First-principles data

1. MgO, Ni_i center, in the growth that favours it most: r2SCAN with HSE06 band edges (remark: further charges may be stable) formation energy E_f of the defect with charge +2 for a Fermi level at the top of the valence band 2.00 eV, formation energy E_f of the defect with charge +1 for a Fermi level at the top of the valence band 4.06 eV, formation energy E_f of the defect with charge 0 for a Fermi level at the top of the valence band 8.10 eV
2. Cu2O in Pn-3m, Cu vacancy, in the growth that favours it most: r2SCAN with HSE06 band edges formation energy E_f of the defect with charge -1 for a Fermi level at the top of the valence band 1.54 eV
3. Sr3B2S6 in #15, V_B center, in the growth that favours it most: r2SCAN with HSE06 band edges (remark: further charges may be stable) formation energy E_f of the defect with charge +1 for a Fermi level at the top of the valence band -0.23 eV, formation energy E_f of the defect with charge 0 for a Fermi level at the top of the valence band 1.48 eV, formation energy E_f of the defect with charge -1 for a Fermi level at the top of the valence band 2.89 eV, formation energy E_f of the defect with charge -2 for a Fermi level at the top of the valence band 5.51 eV, formation energy E_f of the defect with charge -3 for a Fermi level at the top of the valence band 7.97 eV
4. B6As in R-3m, N on As's site, in the growth that favours it most: r2SCAN with HSE06 band edges formation energy E_f of the defect with charge 0 for a Fermi level at the top of the valence band 2.50 eV, formation energy E_f of the defect with charge -1 for a Fermi level at the top of the valence band 4.91 eV, formation energy E_f of the defect with charge -2 for a Fermi level at the top of the valence band 8.20 eV
5. La3ZnAlS7 in #173, Li_Zn center, in the growth that favours it most: r2SCAN with HSE06 band edges (remark: further charges may be stable) formation energy E_f of the defect with charge +1 for a Fermi level at the top of the valence band 0.78 eV, formation energy E_f of the defect with charge -1 for a Fermi level at the top of the valence band 1.61 eV
6. YP5O14 in #15, V_O center, site 8f at 0.08 0.07 0.09, in the growth that favours it most: r2SCAN with HSE06 band edges (remark: further charges may be stable) formation energy E_f of the defect with charge +1 for a Fermi level at the top of the valence band -1.41 eV
7. AgIn2SbTe2 in #36, N_Te center, in the growth that favours it most: r2SCAN+rVV10 with HSE06 band edges formation energy E_f of the defect with charge 0 for a Fermi level at the top of the valence band 2.47 eV, formation energy E_f of the defect with charge -1 for a Fermi level at the top of the valence band 2.54 eV
8. hexagonal BaAl2O4 in P63, F on O's site, site 6c at -0.0 0.82 0.73, in the growth that favours it most: r2SCAN with HSE06 band edges formation energy E_f of the defect with charge +1 for a Fermi level at the top of the valence band -3.32 eV, formation energy E_f of the defect with charge 0 for a Fermi level at the top of the valence band 2.30 eV, formation energy E_f of the defect with charge -1 for a Fermi level at the top of the valence band 6.54 eV
9. C6H12O2 in #2, V_H center, site 2i at 0.13 0.22 0.2, in equilibrium with the phases into which the crystal would decompose: r2SCAN+rVV10 with HSE06 band edges formation energy E_f of the defect with charge +1 for a Fermi level at the top of the valence band 0.01 eV, formation energy E_f of the defect with charge 0 for a Fermi level at the top of the valence band 1.70 eV, formation energy E_f of the defect with charge -1 for a Fermi level at the top of the valence band 8.11 eV
10. SbAsSe3 in #62, N_Se center, site 4c at 0.3 0.25 0.71, in the growth that favours it most: r2SCAN+rVV10 with HSE06 band edges formation energy E_f of the defect with charge +1 for a Fermi level at the top of the valence band 3.04 eV, formation energy E_f of the defect with charge 0 for a Fermi level at the top of the valence band 2.93 eV, formation energy E_f of the defect with charge -1 for a Fermi level at the top of the valence band 2.94 eV
11. ordered CdTe0.25Se0.75 in #215, Ho_Cd center, in the growth that favours it most: r2SCAN+rVV10 with HSE06 band edges (remark: further charges may be stable) formation energy E_f of the defect with charge +1 for a Fermi level at the top of the valence band -0.11 eV, formation energy E_f of the defect with charge 0 for a Fermi level at the top of the valence band 1.27 eV
12. pyrite-type SnO2 in Pa-3, S on O's site, in the growth that favours it most: r2SCAN with HSE06 band edges (remark: further charges may be stable) formation energy E_f of the defect with charge +4 for a Fermi level at the top of the valence band -4.25 eV, formation energy E_f of the defect with charge +3 for a Fermi level at the top of the valence band -2.46 eV, formation energy E_f of the defect with charge +2 for a Fermi level at the top of the valence band -1.71 eV, formation energy E_f of the defect with charge +1 for a Fermi level at the top of the valence band 0.74 eV, formation energy E_f of the defect with charge 0 for a Fermi level at the top of the valence band 2.69 eV
13. ordered MgSe0.5S0.5 in #156, Mn_Mg center, site 1b at 1/3 2/3 0.48, in the growth that favours it most: r2SCAN with HSE06 band edges formation energy E_f of the defect with charge -1 for a Fermi level at the top of the valence band 4.55 eV
14. Cu2GaAlO4 in P-3m1, Si on Ga's site, in the growth that favours it most: r2SCAN with HSE06 band edges formation energy E_f of the defect with charge +1 for a Fermi level at the top of the valence band 0.03 eV, formation energy E_f of the defect with charge 0 for a Fermi level at the top of the valence band 2.83 eV
15. TlDySe2 in #166, V_Se center, in the growth that favours it most: r2SCAN+rVV10 with HSE06 band edges (remark: further charges may be stable) formation energy E_f of the defect with charge +2 for a Fermi level at the top of the valence band 1.29 eV, formation energy E_f of the defect with charge +1 for a Fermi level at the top of the valence band 1.77 eV, formation energy E_f of the defect with charge 0 for a Fermi level at the top of the valence band 2.59 eV
16. Cu2CdSiTe2Se2 in #42, N_Te center, in the growth that favours it most: r2SCAN+rVV10 with HSE06 band edges formation energy E_f of the defect with charge 0 for a Fermi level at the top of the valence band 3.31 eV, formation energy E_f of the defect with charge -1 for a Fermi level at the top of the valence band 3.36 eV